Simulation summary

tetragonal Cu2GaBS4 (I-4), calculated at 300 K | DFT (r2SCAN) | lattice thermal conductivity κL in the a direction 6.7 W/(m·K) | κL along b 6.7 W/(m·K) | lattice thermal conductivity along the c axis 7.2 W/(m·K)